| Formula | Symmetry | Case | Functional | Remark | Result | measured |
|---|---|---|---|---|---|---|
| Li4Ta3NbO12 | R3, rhombohedral | - | DFT (r2SCAN) | - | implicit (volume expansion) part of the temperature derivative of the energy gap at 300 K -0.10 meV/K; zero-point lattice expansion (ZPLE) contribution to the band gap ZPR -31 meV; thermal expansion contribution to the band gap renormalization at 300 K (including zero-point expansion) -47 meV | - |
| rutile-type RuO2(100)/cubic HfO2(111) interface | - | - | r2SCAN+rVV10 | this method failed a lab check: work of separation | separation work 2.07 J m⁻² | - |
| PbZr3O7 | P21/m, monoclinic | p-type conduction | r2SCAN with spin–orbit coupling | - | thermopower at 900 K for a doping level of 1e+18 cm⁻³ 744 μV/K; thermopower at 900 K for a doping level of 1e+19 cm⁻³ 545 μV/K; thermopower at 900 K for a doping level of 1e+20 cm⁻³ 347 μV/K; thermopower at 900 K for a doping level of 1e+21 cm⁻³ 147 μV/K | - |
| Pb2CrUO6 | C2/m, monoclinic | - | r2SCAN+U | - | volume 14 Å³ per atom | - |
| Rb6AlSb3 | P21/m | at 300 K | r2SCAN+rVV10 | - | wavenumber below which vibrational modes carry 50% of the heat current 22 cm-1; wavenumber below which vibrational modes carry 90% of the heat current 78 cm-1 | - |
| La2Pd6BSb | R-3m, rhombohedral | - | DFT (r2SCAN) | - | unsigned quadrupole coupling constant (QCC) of Pd 159 MHz; highest nuclear quadrupole resonance frequency of palladium 46.9 MHz; EFG Vzz (B) -0.07 ×10²¹ V/m²; boron electric field gradient (EFG) asymmetry parameter 0.00; unsigned quadrupole coupling constant (QCC) of B 0.066 MHz; highest nuclear quadrupole resonance frequency of boron 0.033 MHz | - |
| CsAlAsH | P3m1 | +2.4% biaxial strain in the (0001) plane | hybrid DFT (HSE06) | - | lattice parameter a 4.244 Å; length of lattice vector c 6.566 Å; volumetric mass density 3.823 g/cc; average nearest-neighbor distance ⟨dNN⟩ 2.165 Å; shortest As–neighbor distance in the first coordination shell 2.550 Å; d_max from As to its first coordination shell 2.550 Å | - |
| SiO2 | Ama2 | - | HSE06+BSE | - | electron–hole binding energy of the lowest direct excitonic state 1.350 eV; n(589 nm) with excitonic effects 1.523 | SiO2 (amorphous, fused quartz): refractive index = 1.47 (approximate); SiO2 (α-quartz, P3121): exciton binding energy = 0.6 eV (single crystal, approximate, absorption edge minus first exciton peak) |